r²SCAN predicts that AgRuO$_{4}$ [I4$_{1}$/a] has a second-order elastic constant C$_{11}$ of 94.0 GPa, a second-order elastic constant C$_{12}$ of 52.4 GPa, a second-order elastic constant C$_{13}$ of 43.2 GPa, a second-order elastic constant C$_{33}$ of 64.3 GPa, a second-order elastic constant C$_{44}$ of 15.4 GPa and a second-order elastic constant C$_{66}$ of 24.5 GPa. r²SCAN predicts that Ag$_{2}$B$_{2}$Se$_{3}$S [C2] has a second-order elastic constant C$_{46}$ of -11.5 GPa. r²SCAN gives TaRh3Zn2 [Cmmm] a second-order elastic constant C$_{11}$ of 352 GPa, a second-order elastic constant C$_{12}$ of 121 GPa, a second-order elastic constant C$_{13}$ of 173 GPa, a second-order elastic constant C$_{22}$ of 339 GPa, a second-order elastic constant C$_{23}$ of 183 GPa and a second-order elastic constant C$_{33}$ of 278 GPa. r²SCAN+rVV10 predicts that C$_{8}$H$_{13}$NO$_{3}$S [P2$_{1}$] has a second-order elastic constant C$_{11}$ of 21.5 GPa, a second-order elastic constant C$_{12}$ of 12.7 GPa, a second-order elastic constant C$_{13}$ of 4.0 GPa, a second-order elastic constant C$_{22}$ of 18.8 GPa, a second-order elastic constant C$_{23}$ of 7.8 GPa and a second-order elastic constant C$_{33}$ of 36.2 GPa. r²SCAN+rVV10 gives La$_{6}$AsTe$_{3}$S$_{2}$ [C2/m] a second-order elastic constant C$_{46}$ of 25.0 GPa. r²SCAN gives YSiF7 [P21] a second-order elastic constant C$_{44}$ of 41.2 GPa, a second-order elastic constant C$_{55}$ of 40.7 GPa, a second-order elastic constant C$_{66}$ of 88.2 GPa, a second-order elastic constant C$_{15}$ of 11.6 GPa, a second-order elastic constant C$_{25}$ of 15.5 GPa and a second-order elastic constant C$_{35}$ of -5.4 GPa. r²SCAN predicts that MgPd2Al5 [Immm] has a second-order elastic constant C$_{11}$ of 93.1 GPa, a second-order elastic constant C$_{12}$ of 76.1 GPa, a second-order elastic constant C$_{13}$ of 99.2 GPa, a second-order elastic constant C$_{22}$ of 171 GPa, a second-order elastic constant C$_{23}$ of 72.4 GPa and a second-order elastic constant C$_{33}$ of 111 GPa. r²SCAN predicts that Ca$_{2}$YAu$_{6}$ [C2/m] (remark: elastically unstable) has a second-order elastic constant C$_{11}$ of 132 GPa, a second-order elastic constant C$_{12}$ of 37.0 GPa, a second-order elastic constant C$_{13}$ of 80.7 GPa, a second-order elastic constant C$_{22}$ of 75.3 GPa, a second-order elastic constant C$_{23}$ of 52.1 GPa and a second-order elastic constant C$_{33}$ of 127 GPa. r²SCAN+rVV10 gives C$_{9}$H$_{21}$Bi [Pc] a second-order elastic constant C$_{46}$ of -0.6 GPa. r²SCAN gives PdPtIn [C2/m] a second-order elastic constant C$_{11}$ of 219 GPa, a second-order elastic constant C$_{12}$ of 157 GPa, a second-order elastic constant C$_{13}$ of 118 GPa, a second-order elastic constant C$_{22}$ of 232 GPa, a second-order elastic constant C$_{23}$ of 131 GPa and a second-order elastic constant C$_{33}$ of 262 GPa. r²SCAN gives Pt4Ga3Al [R3] a second-order elastic constant C$_{11}$ of 288 GPa, a second-order elastic constant C$_{12}$ of 153 GPa, a second-order elastic constant C$_{13}$ of 153 GPa, a second-order elastic constant C$_{33}$ of 283 GPa, a second-order elastic constant C$_{44}$ of 67.8 GPa and a second-order elastic constant C$_{14}$ of 0.8 GPa. r²SCAN predicts that Rh$_{4}$ZnAl$_{3}$ [Pmmm] has a second-order elastic constant C$_{44}$ of 99.9 GPa, a second-order elastic constant C$_{55}$ of 120 GPa and a second-order elastic constant C$_{66}$ of 120 GPa. r²SCAN gives LaPt4Cu [P-6m2] a second-order elastic constant C$_{11}$ of 264 GPa, a second-order elastic constant C$_{12}$ of 134 GPa, a second-order elastic constant C$_{13}$ of 138 GPa, a second-order elastic constant C$_{33}$ of 268 GPa and a second-order elastic constant C$_{44}$ of 52.9 GPa. r²SCAN gives YSc3C2S2 [P3m1] a second-order elastic constant C$_{11}$ of 245 GPa, a second-order elastic constant C$_{12}$ of 71.8 GPa, a second-order elastic constant C$_{13}$ of 58.8 GPa, a second-order elastic constant C$_{33}$ of 272 GPa, a second-order elastic constant C$_{44}$ of 87.0 GPa and a second-order elastic constant C$_{14}$ of -6.5 GPa. r²SCAN+rVV10 predicts that AgAlGeSe4 [I-4] has a second-order elastic constant C$_{11}$ of 56.3 GPa, a second-order elastic constant C$_{12}$ of 24.5 GPa, a second-order elastic constant C$_{13}$ of 35.2 GPa, a second-order elastic constant C$_{33}$ of 55.1 GPa, a second-order elastic constant C$_{44}$ of 28.2 GPa and a second-order elastic constant C$_{66}$ of 25.2 GPa. r²SCAN gives Fe2RhPt2 [C2/m] a second-order elastic constant C$_{46}$ of -1.7 GPa. r²SCAN predicts that Sc$_{6}$RuPd$_{5}$ [Cmmm] has a second-order elastic constant C$_{11}$ of 186 GPa, a second-order elastic constant C$_{12}$ of 87.8 GPa, a second-order elastic constant C$_{13}$ of 107 GPa, a second-order elastic constant C$_{22}$ of 185 GPa, a second-order elastic constant C$_{23}$ of 108 GPa and a second-order elastic constant C$_{33}$ of 163 GPa. r²SCAN gives LaAl [Cmcm] a second-order elastic constant C$_{44}$ of 39.8 GPa, a second-order elastic constant C$_{55}$ of 28.4 GPa and a second-order elastic constant C$_{66}$ of 31.4 GPa. r²SCAN predicts that Hf$_{3}$Au$_{2}$ [I4/mmm] has a second-order elastic constant C$_{11}$ of 182 GPa, a second-order elastic constant C$_{12}$ of 105 GPa, a second-order elastic constant C$_{13}$ of 113 GPa, a second-order elastic constant C$_{33}$ of 168 GPa, a second-order elastic constant C$_{44}$ of 82.8 GPa and a second-order elastic constant C$_{66}$ of 78.0 GPa. r²SCAN+rVV10 gives La$_{6}$PSe$_{5}$ [C2/m] a second-order elastic constant C$_{44}$ of 62.3 GPa, a second-order elastic constant C$_{55}$ of 61.6 GPa, a second-order elastic constant C$_{66}$ of 41.9 GPa, a second-order elastic constant C$_{15}$ of -27.9 GPa, a second-order elastic constant C$_{25}$ of 27.9 GPa and a second-order elastic constant C$_{35}$ of -0.1 GPa. r²SCAN gives NbNiRu [Amm2] a second-order elastic constant C$_{44}$ of 132 GPa, a second-order elastic constant C$_{55}$ of 89.1 GPa and a second-order elastic constant C$_{66}$ of 130 GPa. r²SCAN+rVV10 predicts that Se$_{3}$S$_{2}$ [Cc] has a second-order elastic constant C$_{44}$ of 2.7 GPa, a second-order elastic constant C$_{55}$ of 2.9 GPa, a second-order elastic constant C$_{66}$ of 3.9 GPa, a second-order elastic constant C$_{15}$ of 0.3 GPa, a second-order elastic constant C$_{25}$ of 1.6 GPa and a second-order elastic constant C$_{35}$ of 0.0 GPa. r²SCAN gives RbPuP$_{2}$S$_{7}$ [P2$_{1}$/c] a second-order elastic constant C$_{11}$ of 30.0 GPa, a second-order elastic constant C$_{12}$ of 13.6 GPa, a second-order elastic constant C$_{13}$ of 10.9 GPa, a second-order elastic constant C$_{22}$ of 34.0 GPa, a second-order elastic constant C$_{23}$ of 14.4 GPa and a second-order elastic constant C$_{33}$ of 60.7 GPa. r²SCAN predicts that Cr$_{5}$Se$_{8}$ [C2/m] has a second-order elastic constant C$_{44}$ of 24.0 GPa, a second-order elastic constant C$_{55}$ of 22.1 GPa, a second-order elastic constant C$_{66}$ of 28.1 GPa, a second-order elastic constant C$_{15}$ of 2.9 GPa, a second-order elastic constant C$_{25}$ of 1.8 GPa and a second-order elastic constant C$_{35}$ of 5.0 GPa.